Formula  Space group  Functional  Remark  Result
WTlBr6  C2/c  r²SCAN+U+rVV10  -  d_NN(W–Br) 2.46 Å; d_NN(Tl–Br) 3.32 Å
RaLuF5  C2/c  HSE06 hybrid DFT  -  calculated direct gap E_g^dir 9.01 eV; calculated E_g (with SOC) 8.91 eV; calculated min. direct gap (incl. SOC) 8.93 eV
VZrGe  I4/mmm  vdW-DF-C09  doubtful: it includes the strain energy of another functional's geometry  ΔH_f -0.71 eV per atom
TiV2O5  C2/c  r²SCAN+U  the magnetic order is undecided  magnetic moment per atom 0.50 Bohr magnetons per atom
CuCaSrSb2  Cmc2_1  r²SCAN+rVV10  -  d_NN(Cu–Sb) 2.65 Å; d_NN(Ca–Cu) 3.06 Å; d_NN(Sr–Sb) 3.29 Å
Ca2CdO3  Immm  DFT-LDA  doubtful: it includes the strain energy of another functional's geometry  ΔH_f -2.78 eV per atom
R-3m Bi2Te2Se (0001) with a R-3m CaCN2 (01-12) overlayer  -  r²SCAN+rVV10 with HSE06 band edges  -  conduction band offset ΔE_c (positive if lower in Bi2Te2Se) 4.35 eV
Li3Lu2ScPt3Pb3  Imm2  DFT (PBEsol)  -  min. optical phonon freq. at Γ (imag. as negative) 48.65 cm^-1